DFT-r2SCAN predicts that WMoCo$_3$Al$_3$ [Pmm2] (remark: another spin order may be lower) has a M$_{tot}$ per f.u. of 5.38 μB.
DFT-r2SCAN predicts that Sc$_6$PtCd [F4$_1$32] has a M$_{tot}$ per f.u. of 0.00 μB.